First-principles data

formula  symmetry  theory  formation energy [eV/atom]  experimental value
Cu3ZnO4  P-4m2  r²SCAN  -1.0  -
tetragonal SnO  -  PBEsol  -1.3  formation enthalpy = -281 kJ/mol (298 K)